When RhCo2Al3 in P4/mmm is calculated with HSE06 hybrid DFT (remark: doubtful), the conventional cell volume is 72.15 Å³ and the number of atoms in the cell is 6.
We ran SevenNet-0 (machine-learned potential) on cubic indium palladium fluoride (InPdF3) in Pm-3m and found that its volume of the unit cell (5 atoms) is 80.53 Å³.